DFT results

Calculations on ordered Hg$_{0.25}$Cd$_{0.75}$Se (space group #215) with r2SCAN+rVV10 with HSE06 band edges yield a p type limit above valence band of -0.10 eV and a n type limit below conduction band of -0.62 eV.